Simulation summary

DFT-r2SCAN predicts that CaYPt2P2 (P-3m1) has a density of states at the Fermi level of 0.17 per eV per atom.